Computed values

TaNb3Ir4 in Pmma, No. 51 was studied in DFT (r2SCAN), where its EFG Vzz (Ta) equals -7.46 ×10²¹ V/m², its absolute value of the nuclear quadrupole coupling constant of tantalum equals 572 MHz and its Ta NQR frequency ν_NQR (highest line) equals 112 MHz.
GdAgGe in P-62m was studied in DFT (r2SCAN), where its EFG Vzz (Gd) equals 7.26 ×10²¹ V/m², its EFG asymmetry parameter η at the Gd site equals 0.43, its absolute value of the nuclear quadrupole coupling constant of gadolinium equals 223 MHz, its Gd NQR frequency ν_NQR (highest line) equals 115 MHz, its EFG Vzz (Ag) equals -1.58 ×10²¹ V/m² and its EFG asymmetry parameter η at the Ag site equals 0.34.
Within DFT (r2SCAN), MnFe2Ge2 in Pmma, No. 51 is found to have an EFG Vzz (Mn) of 4.61 ×10²¹ V/m², an EFG asymmetry parameter η at the Mn site of 0.66, an absolute value of the nuclear quadrupole coupling constant of manganese of 36.8 MHz and a Mn NQR frequency ν_NQR (highest line) of 10.3 MHz.
Au7Al in Fm-3m, No. 225 was studied in DFT (r2SCAN), where its EFG Vzz (Al) equals 0.00 ×10²¹ V/m².
SrMg3Ir in P4/nmm, No. 129 was studied in DFT (r2SCAN), where its EFG Vzz (Sr) equals 0.37 ×10²¹ V/m², its EFG asymmetry parameter η at the Sr site equals 0.00, its absolute value of the nuclear quadrupole coupling constant of strontium equals 2.73 MHz and its Sr NQR frequency ν_NQR (highest line) equals 0.455 MHz.
Within DFT (r2SCAN), Au3In2 in P-3m1, No. 164 is found to have an EFG Vzz (In) of -2.35 ×10²¹ V/m², an EFG asymmetry parameter η at the In site of 0.00, an absolute value of the nuclear quadrupole coupling constant of indium of 43.8 MHz and an In NQR frequency ν_NQR (highest line) of 7.31 MHz.
RbPHS3 in C2/m, No. 12 was studied in DFT (r2SCAN), where its EFG Vzz (H) equals 0.36 ×10²¹ V/m², its EFG asymmetry parameter η at the H site equals 0.32, its absolute value of the nuclear quadrupole coupling constant of hydrogen equals 0.025 MHz and its H NQR frequency ν_NQR (highest line) equals 0.021 MHz.
FeNbO4 in Pna21, No. 33 was studied in r2SCAN+U, where its EFG Vzz (Fe) equals 3.79 ×10²¹ V/m², its EFG asymmetry parameter η at the Fe site equals 0.39, its EFG Vzz (Nb) equals 8.74 ×10²¹ V/m², its EFG asymmetry parameter η at the Nb site equals 0.73, its absolute value of the nuclear quadrupole coupling constant of niobium equals 67.6 MHz and its Nb NQR frequency ν_NQR (highest line) equals 10.8 MHz.